DFT-LDA run on ferroelectric LiNbO3 (R3c) finished: cell volume (hexagonal axes) = 307.3 Å³, number of formula units Z = 6
rev-vdW-DF2 run on monoclinic In2Se4Sn (C2/m, monoclinic) finished: cell volume (Z = 2) = 384.7 Å³